{"compound": "Mg2TiPt3 intermetallic", "space_group": "P4/mmm", "method": "DFT (r2SCAN)", "paramagnetic Curie–Weiss temperature [K]": 317}
{"compound": "lanthanum zinc chromium oxide (La2ZnCrO6)", "space_group": "P-1", "method": "r²SCAN+U", "paramagnetic Curie–Weiss temperature [K]": -0.50}